Formula	Symmetry	Case	Functional	Remark	Result	experiment
MgCa<sub>2</sub>NSb	P4/mmm	-	LDA	-	lowest zone-center optical phonon frequency (negative if imaginary) 90.19 1/cm	-
(001) Sr<sub>2</sub>Zn<sub>3</sub>P<sub>2</sub>O<sub>14</sub>Te<sub>2</sub> surface	P2<sub>1</sub>/c	-	r²SCAN	may be polar	E<sub>surf</sub> 1.23 J m-2	-
Ag2Zn9Al	P4/mmm	-	r²SCAN	-	volume 14.8 Å³ per atom	-
Mn<sub>6</sub>Cr<sub>5</sub>V	Cmmm	-	r²SCAN	-	mean V Bader volume 12.2 Å^3; mean Cr Bader volume 13.7 Å^3; mean Mn Bader volume 14.6 Å^3	-
CuRb<sub>4</sub>CsO<sub>2</sub>Se	P4/mmm	-	HSE	-	calculated minimum direct band gap 2.29 eV; calculated band gap including spin-orbit coupling 2.24 eV	-
NiS<sub>6</sub>F<sub>2</sub>	C2/m	-	r2SCAN+rVV10	-	u<sub>rms</sub>(F) along a at 298 K 0.195 Å; F rms displacement from equilibrium along b, ⟨u_b²⟩^(1/2), at 298 K 0.129 Å; r.m.s. amplitude of thermal vibration of F along the c-axis at T = 298 K 0.256 Å	-
Pb<sub>2</sub>Sn<sub>2</sub>SSe<sub>3</sub>	P3m1	4.5 GPa	TASK	-	m<sub>h</sub>* (harmonic average over directions) 0.213 m₀	-
(110) Nb<sub>5</sub>Sb<sub>4</sub> surface	I4/m	-	r²SCAN	-	E<sub>ad</sub> of H using r²SCAN 0.06 eV	-
AlCdGeN<sub>3</sub>	P2<sub>1</sub>	-	r²SCAN	-	conduction-band effective mass 0.24 m₀	-
Ca(OH)<sub>2</sub>/Cu<sub>2</sub>WS<sub>4</sub> bilayer	-	-	HSE06 with r2SCAN's spin-orbit shift	-	calculated band gap of the bottom layer 2.48 eV; calculated band gap of the top layer 5.13 eV	-
beta-Sn	I4<sub>1</sub>/amd	(100) in-plane biaxial strain of -0.8%	HSE	-	lowest zone-center optical phonon frequency (negative if imaginary) 46.76 1/cm	-
WCu<sub>3</sub>As<sub>2</sub>	P-4m2	-	PET-OMat-S (machine-learned potential)	-	G<sub>VRH</sub> 42.01 GPa; VRH Young's modulus 113.7 GPa; elastic stiffness constant C<sub>11</sub> 160.0 GPa; elastic stiffness constant C<sub>12</sub> 95.74 GPa; elastic stiffness constant C<sub>13</sub> 109.1 GPa; elastic stiffness constant C<sub>33</sub> 252.3 GPa	-
Rh(111) on a HfO<sub>2</sub>(110) (polar orthorhombic hafnia type) substrate	-	-	r2SCAN+rVV10	-	interfacial distance 2.09 Å	-
Pm-3m RbGeI<sub>3</sub>(100) with a Fm-3m MgO(100) overlayer	-	-	r2SCAN+rVV10 with HSE06 band edges	-	hole barrier from the film into the substrate -3.43 eV; electron barrier from the substrate into the film 2.90 eV	-
ZrIn<sub>2</sub>Se<sub>3</sub>	P2<sub>1</sub>/m	S substituting for Se (3-fold site), on 1 of 12 sublattice sites	r2SCAN+rVV10	-	substitution energy -0.44 eV	-
La3Cu3Sb4	I-43d	-	r²SCAN	-	dE_g/dT due to thermal expansion at room temperature -0.01 meV/K; lattice expansion contribution to the zero-point renormalization of the band gap -1 meV; ΔE<sub>g</sub>(300 K) from thermal expansion (incl. zero-point) -5 meV	-
CaSrSeS	R3m	600 K	r2SCAN+rVV10	-	lattice contribution to the thermal conductivity along a within one grain of size 100 nm 2.8 W/mK; phonon thermal conductivity in the b direction inside one 100 nm grain 2.8 W/mK; κ<sub>L</sub> ∥ c (within one 100 nm grain) 2.4 W/mK	-
BeCuAgGeSe4	I-4	-	GGA-PBEsol	-	formation energy per atom -0.29 eV/atom	-
Sn<sub>2</sub>Cd<sub>2</sub>RbCs<sub>3</sub>	Pm	-	r²SCAN	-	per-atom electron population of the occupied Cs(5p) states 6.0; mean energy of the filled cesium 5p states measured from the valence band edge -10.14 eV; per-atom electron population of the occupied Rb(4p) states 6.0; mean energy of the filled rubidium 4p states measured from the valence band edge -12.79 eV; per-atom electron population of the occupied Cd(4d) states 10; mean energy of the filled cadmium 4d states measured from the valence band edge -8.81 eV	-
Cmc2<sub>1</sub> WP<sub>2</sub>(010) deposited on R-3m CsICl<sub>2</sub>(10-11)	-	-	r2SCAN+rVV10	this method failed a lab check: work of separation	W<sub>sep</sub> 0.96 J m-2	-
Be<sub>16</sub>Hg<sub>15</sub>CaTe<sub>32</sub>	I-4	-	HSEsol	-	net spin moment 0.00 μ_B/atom	-
AlLiKRbF<sub>6</sub>	R-3m	-	r2SCAN + spin-orbit coupling	-	valence-band spin-splitting energy 0.00 meV; linear spin-splitting coefficient for holes 0.00 eV Å; spin-orbit-induced spin splitting in the conduction band 0.00 meV; conduction band spin splitting parameter α<sub>c</sub> 0.00 eV Å	-
SrSnO3	P21/m	-	r²SCAN	-	E<sub>g</sub> (r2SCAN, no SOC) 2.84 eV	SrSnO3 (Pnma): optical gap = 3.88 eV (298 K, direct allowed transition, undoped, UV-visible absorption)
RuAsTe	P21/c	-	r²SCAN	-	conduction-band effective mass 0.72 m₀	-